Within r2SCAN+rVV10, CsRb3Ag2As2 (Pm) is found to have an energy above the ground-state hull of 5 meV atom⁻¹, an E$_{coh}$ per atom of 2.43 eV per atom and a D$_{calc}$ of 4.75 g/cm^3.

Within r2SCAN+rVV10, NaLa$_2$InSe$_4$ (P2/m) is found to have an energy above the ground-state hull of 77 meV atom⁻¹, an E$_{coh}$ per atom of 4.64 eV per atom and a D$_{calc}$ of 5.06 g/cm^3.

tetragonal Cs2UBr5Cl (#107) was studied in r2SCAN+U, where its energy above the ground-state hull equals 2 meV atom⁻¹ and its D$_{calc}$ equals 4.48 g/cm^3.

Cs$_2$TiSeS$_2$ (Cmcm) was studied in r2SCAN+rVV10, where its energy above the ground-state hull equals 0.0 meV atom⁻¹, its E$_{coh}$ per atom equals 4.19 eV per atom and its D$_{calc}$ equals 4.01 g/cm^3.

LiInThTe$_3$ (Cmcm) was studied in r2SCAN+rVV10, where its energy above the ground-state hull equals 57 meV atom⁻¹, its E$_{coh}$ per atom equals 4.05 eV per atom, its D$_{calc}$ equals 6.23 g/cm^3 and its heat of formation with spin-orbit effects included equals -1.018 eV per atom.

Within r²SCAN, SrCaCu$_2$H$_6$ (C2/c) is found to have an energy above the ground-state hull of 62 meV atom⁻¹, an E$_{coh}$ per atom of 2.93 eV per atom and a D$_{calc}$ of 3.59 g/cm^3.

C$_4$H$_4$O$_4$ (P2$_1$/c) was studied in r2SCAN+rVV10, where its energy above the ground-state hull equals 174 meV atom⁻¹, its E$_{coh}$ per atom equals 5.00 eV per atom and its D$_{calc}$ equals 1.78 g/cm^3.

Within r²SCAN, BaNbAsO6 (P312) is found to have an energy above the ground-state hull of 74 meV atom⁻¹, an E$_{coh}$ per atom of 5.61 eV per atom and a D$_{calc}$ of 5.03 g/cm^3.

Within r2SCAN+U, NaCeCl$_4$ (P$\bar{1}$) is found to have an energy above the ground-state hull of 26 meV atom⁻¹ and a D$_{calc}$ of 3.10 g/cm^3.

Within r2SCAN+U, GaTiF$_5$ (C2/c) is found to have an energy above the ground-state hull of 169 meV atom⁻¹ and a D$_{calc}$ of 3.25 g/cm^3.

europium(III) perchlorate (P6$_3$/m) was studied in r²SCAN, where its energy above the ground-state hull equals 124 meV atom⁻¹, its E$_{coh}$ per atom equals 2.98 eV per atom and its D$_{calc}$ equals 3.44 g/cm^3.

Within r²SCAN, Pb2Mg(BO3)2 (C2/m) is found to have an energy above the ground-state hull of 30 meV atom⁻¹, an E$_{coh}$ per atom of 5.56 eV per atom, a D$_{calc}$ of 7.09 g/cm^3 and a heat of formation with spin-orbit effects included of -2.154 eV per atom.